DFT results

Crystal; Space group; System; Theory; Result
Na2UNbO6; P4mm; -; hybrid DFT (HSE06); computed bandgap 3.59 eV
1T-hafnium ditelluride; -; -0.8% uniaxial strain along [11-20]; DFT (LDA); atomic volume 27.7 Å^3/atom
InAlI4; P21/m; -; r2SCAN+rVV10; E(VB) − E(VB−1) 0.23 eV
monoclinic KThCl₅; C2/c, #15; -; r2SCAN+rVV10; "average Bader volume of K 22.2 Å3; average Bader volume of Th 20.3 Å3; average Bader volume of Cl 35.8 Å3"